crystal  symmetry  system  method  50% quantile of the κ_L-weighted phonon frequency distribution for a 100 nm grain size [cm-1]  90% quantile of the κ_L-weighted phonon frequency distribution for a 100 nm grain size [cm-1]
strontium zirconium oxide (Sr2ZrO4)  Pbam, #55  at 300 kelvin  r2SCAN  97  250